| Compound | Symmetry | Case | Theory | Remark | Result |
|---|---|---|---|---|---|
| Th(NO3)2(OH)2·2H2O | C2/c | n-type carriers | HSE06 + SOC | The electrons are so heavy that they may hop rather than move in bands, which the calculation assumes | S at carrier concentration 1e+18 cm⁻³ and T = 300 K -687 uV/K; S at carrier concentration 1e+19 cm⁻³ and T = 300 K -489 uV/K; S at carrier concentration 1e+20 cm⁻³ and T = 300 K -291 uV/K; S at carrier concentration 1e+21 cm⁻³ and T = 300 K -101 uV/K |
| Zr2Rh on 6H-SiC (000-1) | - | - | r2SCAN meta-GGA | - | specific interface energy γi 0.90 J m-2 |